{"compound": "Hg1 Th2", "space_group": "I4/mcm, tetragonal", "method": "DFT (r2SCAN)", "total spin moment [μB per formula unit]": 0.00}
{"compound": "O6 Ti1 W2", "space_group": "P-421m, tetragonal", "method": "r2SCAN+U", "total spin moment [μB per formula unit]": 0.00}
{"compound": "Br3 V1", "space_group": "C2/m, monoclinic", "method": "HSE06+D3(BJ)", "total spin moment [μB per formula unit]": 2.0}
{"compound": "Pt2 Ta1 Zn1", "space_group": "I4/mmm, tetragonal", "method": "DFT (r2SCAN)", "total spin moment [μB per formula unit]": 0.73}
{"compound": "inverse spinel NiMn2O4", "space_group": "P4122, tetragonal", "method": "DFT (r2SCAN)", "total spin moment [μB per formula unit]": 6.00}
{"compound": "C54 TiGe2", "space_group": "Fddd, orthorhombic", "method": "DFT (r2SCAN)", "total spin moment [μB per formula unit]": 0.00}
{"compound": "Mn1 P2 Pd1 Zr4", "space_group": "Pm, monoclinic", "method": "DFT (r2SCAN)", "remark": "another spin order may be lower", "total spin moment [μB per formula unit]": 2.35}
{"compound": "VCuSn2", "space_group": "P4/nmm", "method": "DFT (r2SCAN)", "total spin moment [μB per formula unit]": 0.00}